DFT (r2SCAN) run on FeZn5 (space group Cmmm) finished: field gradient Vzz (Fe) = -0.18 ×10²¹ V/m², field gradient's asymmetry (Fe) = 0.87
DFT (r2SCAN) run on cubic Zr3ScO (space group Pm-3m, no. 221) finished: field gradient Vzz (Sc) = 0.00 ×10²¹ V/m², field gradient Vzz (Zr) = -1.63 ×10²¹ V/m², field gradient's asymmetry (Zr) = 0.00, quadrupole coupling size (Zr) = 6.92 MHz, highest NQR line (Zr) = 2.08 MHz, field gradient Vzz (O) = 0.00 ×10²¹ V/m²
DFT (r2SCAN) run on monoclinic Sn2PdLa (space group P21/m, no. 11) finished: field gradient Vzz (La) = 5.00 ×10²¹ V/m², field gradient's asymmetry (La) = 0.38, quadrupole coupling size (La) = 24.9 MHz, highest NQR line (La) = 5.25 MHz, field gradient Vzz (Pd) = -1.54 ×10²¹ V/m², field gradient's asymmetry (Pd) = 0.09
r2SCAN+rVV10 run on triclinic MnAu2(CN)8·8H2O (space group P-1, no. 2) finished: field gradient Vzz (Mn) = -1.46 ×10²¹ V/m², quadrupole coupling size (Mn) = 11.6 MHz, highest NQR line (Mn) = 3.42 MHz
r2SCAN+rVV10 run on InTiTe2 (space group P-3m1) finished: field gradient Vzz (In) = -0.97 ×10²¹ V/m², field gradient's asymmetry (In) = 0.00, quadrupole coupling size (In) = 18.1 MHz, highest NQR line (In) = 3.01 MHz, field gradient Vzz (Ti) = -1.60 ×10²¹ V/m², field gradient's asymmetry (Ti) = 0.00
DFT (r2SCAN) run on Y2VRu5Si2 (space group P4/mbm) finished: field gradient Vzz (Y) = 10.1 ×10²¹ V/m², field gradient's asymmetry (Y) = 0.64, field gradient Vzz (V) = -0.23 ×10²¹ V/m², field gradient's asymmetry (V) = 0.00, quadrupole coupling size (V) = 0.290 MHz, highest NQR line (V) = 0.062 MHz
DFT (r2SCAN) run on MgFe3Ru3P4 (space group P-6m2) finished: field gradient Vzz (Mg) = 0.51 ×10²¹ V/m², field gradient's asymmetry (Mg) = 0.05, quadrupole coupling size (Mg) = 2.45 MHz, highest NQR line (Mg) = 0.735 MHz, field gradient Vzz (Fe) = 4.55 ×10²¹ V/m², field gradient's asymmetry (Fe) = 0.76
r2SCAN+U run on CuHfF6 (space group C2/m) finished: field gradient Vzz (Cu) = 31.8 ×10²¹ V/m², field gradient's asymmetry (Cu) = 0.15, quadrupole coupling size (Cu) = 169 MHz, highest NQR line (Cu) = 85.0 MHz, field gradient Vzz (Hf) = 12.7 ×10²¹ V/m², field gradient's asymmetry (Hf) = 0.22
DFT (r2SCAN) run on tetragonal SnPtRh2 (space group P4/mmm, no. 123) finished: field gradient Vzz (Rh) = -4.14 ×10²¹ V/m², field gradient's asymmetry (Rh) = 0.18, field gradient Vzz (Sn) = -2.84 ×10²¹ V/m², field gradient's asymmetry (Sn) = 0.00
DFT (r2SCAN) run on monoclinic GaZn3Ba2 (space group Cm, no. 8) finished: field gradient Vzz (Ga) = 5.08 ×10²¹ V/m², field gradient's asymmetry (Ga) = 0.46, quadrupole coupling size (Ga) = 21.0 MHz, highest NQR line (Ga) = 10.9 MHz
DFT (r2SCAN) run on triclinic Co3Fe (space group P-1, no. 2) finished: field gradient Vzz (Fe) = 0.93 ×10²¹ V/m², field gradient's asymmetry (Fe) = 0.96
r2SCAN+rVV10 run on trigonal Sb3TeI7 (space group P3m1, no. 156) finished: field gradient Vzz (Sb) = -12.0 ×10²¹ V/m², field gradient's asymmetry (Sb) = 0.02, quadrupole coupling size (Sb) = 158 MHz, highest NQR line (Sb) = 47.4 MHz, field gradient Vzz (Te) = -1.05 ×10²¹ V/m², field gradient's asymmetry (Te) = 0.00
DFT (r2SCAN) run on monoclinic GaBeCuSe3 (space group Cm, no. 8) finished: field gradient Vzz (Cu) = 2.24 ×10²¹ V/m², field gradient's asymmetry (Cu) = 0.09, quadrupole coupling size (Cu) = 11.9 MHz, highest NQR line (Cu) = 5.96 MHz, field gradient Vzz (Be) = -0.136 ×10²¹ V/m², field gradient's asymmetry (Be) = 0.96
DFT (r2SCAN) run on Mg14GaSn (space group Amm2) finished: field gradient Vzz (Ga) = 4.66 ×10²¹ V/m², field gradient's asymmetry (Ga) = 0.08, quadrupole coupling size (Ga) = 19.3 MHz, highest NQR line (Ga) = 9.64 MHz
r2SCAN+rVV10 run on tetragonal InSb (space group P42/mnm, no. 136) finished: field gradient Vzz (In) = 4.20 ×10²¹ V/m², field gradient's asymmetry (In) = 0.01, quadrupole coupling size (In) = 78.4 MHz, highest NQR line (In) = 13.1 MHz, field gradient Vzz (Sb) = 0.59 ×10²¹ V/m², field gradient's asymmetry (Sb) = 0.14
DFT (r2SCAN) run on cubic Rh3CrSe4 (space group P-43m, no. 215) finished: field gradient Vzz (Se) = -14.6 ×10²¹ V/m², field gradient's asymmetry (Se) = 0.01
r2SCAN+rVV10 run on monoclinic BiPb6Sb2I3 (space group C2/m, no. 12) finished: field gradient Vzz (Bi) = -13.4 ×10²¹ V/m², field gradient's asymmetry (Bi) = 0.01, quadrupole coupling size (Bi) = 136 MHz, highest NQR line (Bi) = 22.7 MHz, field gradient Vzz (Sb) = -4.83 ×10²¹ V/m², field gradient's asymmetry (Sb) = 0.01
r2SCAN+rVV10 run on tetragonal SnPbGeBr6 (space group P42nm, no. 102) finished: field gradient Vzz (Pb) = -4.84 ×10²¹ V/m², field gradient's asymmetry (Pb) = 0.59, field gradient Vzz (Sn) = -1.84 ×10²¹ V/m², field gradient's asymmetry (Sn) = 0.34, field gradient Vzz (Ge) = 0.85 ×10²¹ V/m², field gradient's asymmetry (Ge) = 0.72
r2SCAN+rVV10 run on cubic Cs3SbTe4 (space group I-43m, no. 217) finished: field gradient Vzz (Cs) = -9.81 ×10²¹ V/m², field gradient's asymmetry (Cs) = 0.00, quadrupole coupling size (Cs) = 0.813 MHz, highest NQR line (Cs) = 0.174 MHz, field gradient Vzz (Sb) = 0.00 ×10²¹ V/m², field gradient Vzz (Te) = 78.1 ×10²¹ V/m²
DFT (r2SCAN) run on orthorhombic Ir2Mg3P2 (space group Cmcm, no. 63) finished: field gradient Vzz (P) = 5.37 ×10²¹ V/m², field gradient's asymmetry (P) = 0.04
DFT (r2SCAN) run on tetragonal Mg2LaCa (space group P4/mmm, no. 123) finished: field gradient Vzz (Ca) = -0.40 ×10²¹ V/m², field gradient's asymmetry (Ca) = 0.00, quadrupole coupling size (Ca) = 0.396 MHz, highest NQR line (Ca) = 0.085 MHz, field gradient Vzz (La) = 2.65 ×10²¹ V/m², field gradient's asymmetry (La) = 0.00
DFT (r2SCAN) run on rhombohedral Zn3Pd4Zr (space group R-3m, no. 166) finished: field gradient Vzz (Zr) = 0.15 ×10²¹ V/m², field gradient's asymmetry (Zr) = 0.00, quadrupole coupling size (Zr) = 0.630 MHz, highest NQR line (Zr) = 0.189 MHz
DFT (r2SCAN) run on trigonal Nb2AuAgS4 (space group P-3m1, no. 164) finished: field gradient Vzz (Ag) = -20.4 ×10²¹ V/m², field gradient's asymmetry (Ag) = 0.00, field gradient Vzz (Nb) = -5.42 ×10²¹ V/m², field gradient's asymmetry (Nb) = 0.00, quadrupole coupling size (Nb) = 41.9 MHz, highest NQR line (Nb) = 6.99 MHz
r2SCAN+rVV10 run on rhombohedral TiPu3Tl4S8 (space group R-3m, no. 166) finished: field gradient Vzz (Ti) = -6.94 ×10²¹ V/m², field gradient's asymmetry (Ti) = 0.00, quadrupole coupling size (Ti) = 41.5 MHz, highest NQR line (Ti) = 8.88 MHz
DFT (r2SCAN) run on Mg3Pt2Ag (space group Cmmm) finished: field gradient Vzz (Ag) = 2.92 ×10²¹ V/m², field gradient's asymmetry (Ag) = 0.31
DFT (r2SCAN) run on tetragonal Y2BaF8 (space group P4/mmm, no. 123) finished: field gradient Vzz (F) = -3.45 ×10²¹ V/m², field gradient's asymmetry (F) = 0.72
r2SCAN+U run on rhombohedral FrCrSe2O8 (space group R-3, no. 148) finished: field gradient Vzz (Fr) = 11.6 ×10²¹ V/m², field gradient's asymmetry (Fr) = 0.00, field gradient Vzz (Cr) = -0.88 ×10²¹ V/m², field gradient's asymmetry (Cr) = 0.00, quadrupole coupling size (Cr) = 3.19 MHz, highest NQR line (Cr) = 1.59 MHz
DFT (r2SCAN) run on rhombohedral Co3FeTi2 (space group R-3m, no. 166) finished: field gradient Vzz (Ti) = -0.12 ×10²¹ V/m², field gradient's asymmetry (Ti) = 0.00, quadrupole coupling size (Ti) = 0.740 MHz, highest NQR line (Ti) = 0.159 MHz, field gradient Vzz (Fe) = -3.87 ×10²¹ V/m², field gradient's asymmetry (Fe) = 0.00
DFT (r2SCAN) run on Sc6Mg5In (space group Cmmm) finished: field gradient Vzz (In) = -1.22 ×10²¹ V/m², field gradient's asymmetry (In) = 0.61, quadrupole coupling size (In) = 22.7 MHz, highest NQR line (In) = 3.67 MHz
DFT (r2SCAN) run on tetragonal ZnAg2O2 (space group P43212, no. 96) finished: field gradient Vzz (O) = 2.03 ×10²¹ V/m², field gradient's asymmetry (O) = 0.53, quadrupole coupling size (O) = 1.26 MHz, highest NQR line (O) = 0.359 MHz
DFT (r2SCAN) run on hexagonal ZnNiHf (space group P-62m, no. 189) finished: field gradient Vzz (Hf) = -8.05 ×10²¹ V/m², field gradient's asymmetry (Hf) = 0.72, quadrupole coupling size (Hf) = 656 MHz, highest NQR line (Hf) = 133 MHz, field gradient Vzz (Zn) = 1.16 ×10²¹ V/m², field gradient's asymmetry (Zn) = 0.77
r2SCAN+rVV10 run on triclinic C15H9BrN6O8 (space group P-1, no. 2) finished: field gradient Vzz (Br) = -0.90 ×10²¹ V/m², field gradient's asymmetry (Br) = 0.48, quadrupole coupling size (Br) = 6.70 MHz, highest NQR line (Br) = 3.48 MHz